Calculated properties

beryllium sulfide (P6$_3$mc), calculated at 300 K
functional: r²SCAN
50% thermal conductivity accumulation frequency: 145 cm^-1
90% thermal conductivity accumulation frequency: 259 cm^-1

MgLa$_2$O$_2$Se$_2$ (P-4m2), calculated at 600 K
functional: r²SCAN
50% thermal conductivity accumulation frequency: 73 cm^-1
90% thermal conductivity accumulation frequency: 345 cm^-1

La$_3$BS$_6$ (Cmc2$_1$), calculated at 300 K
functional: r²SCAN
50% thermal conductivity accumulation frequency: 36 cm^-1
90% thermal conductivity accumulation frequency: 103 cm^-1

Hg$_2$MgS$_3$ (Cmc2$_1$), calculated at 300 K
functional: r2SCAN+rVV10
50% thermal conductivity accumulation frequency: 20 cm^-1
90% thermal conductivity accumulation frequency: 122 cm^-1